Computed values

## a-Ta0.69Ti0.21Zr0.1
r²SCAN results
remark: a learned potential made the glass; some cells are partly ordered
vibrational entropy at 300 K: 4.68 k_B per atom
zero-point energy: 25.3 meV/atom

## non-crystalline Si-C-B (17 at.% C and 13 at.% B, balance Si, ρ = 2.314 g/cm³)
r2SCAN+rVV10 results
remark: a learned potential made the glass
vibrational entropy at 300 K: 1.98 k_B per atom
zero-point energy: 76.3 meV/atom

## non-crystalline Hf0.63Y0.27Si0.1O1.86
r2SCAN+rVV10 results
remark: a learned potential made the glass
vibrational entropy at 300 K: 2.41 k_B per atom
zero-point energy: 69.3 meV/atom

## a-Fe0.52Cr0.25B0.23
r²SCAN results
remark: a learned potential made the glass
vibrational entropy at 300 K: 2.92 k_B per atom
zero-point energy: 50.7 meV/atom

## non-crystalline Te0.5238Ge0.381Sb0.0952
r2SCAN+rVV10 results
remark: a learned potential made the glass
vibrational entropy at 300 K: 5.63 k_B per atom
zero-point energy: 19.8 meV/atom

## amorphous Ti64Y36 oxide
r2SCAN+rVV10 results
remark: a learned potential made the glass
vibrational entropy at 300 K: 2.19 k_B per atom
zero-point energy: 70.7 meV/atom

## amorphous La2Hf2O7
r2SCAN+rVV10 results
remark: a learned potential made the glass
vibrational entropy at 300 K: 2.83 k_B per atom
zero-point energy: 58.1 meV/atom

## non-crystalline Se0.53S0.24Ge0.23
r2SCAN+rVV10 results
remark: a learned potential made the glass
vibrational entropy at 300 K: 4.55 k_B per atom
zero-point energy: 32.6 meV/atom

## non-crystalline Te0.67Ge0.24Ag0.09
r2SCAN+rVV10 results
remark: a learned potential made the glass
vibrational entropy at 300 K: 5.82 k_B per atom
zero-point energy: 18.7 meV/atom

## non-crystalline Ge0.47S0.3Te0.23
r2SCAN+rVV10 results
remark: a learned potential made the glass
vibrational entropy at 300 K: 4.59 k_B per atom
zero-point energy: 29.9 meV/atom

## amorphous Nb63Si24La13 oxide
r2SCAN+rVV10 results
remark: a learned potential made the glass
vibrational entropy at 300 K: 2.29 k_B per atom
zero-point energy: 77.0 meV/atom

## non-crystalline ZnInOx (Zn:In = 78:22)
r2SCAN+rVV10 results
remark: a learned potential made the glass
vibrational entropy at 300 K: 2.86 k_B per atom
zero-point energy: 57.2 meV/atom